Simulation summary

As₂La₄SSi (space group P2/m) / r2SCAN+rVV10 / bare intraband plasma frequency ħω_p 1.58 eV / minimum principal-axis bare plasma energy ħω_p,min 1.37 eV / energy of the lowest plasmon mode 12.46 eV / solar energy absorption of an opaque layer 65 % / light transmittance τ_v of a 10 nm layer 51 % / hyperbolic bandwidth 0.00 eV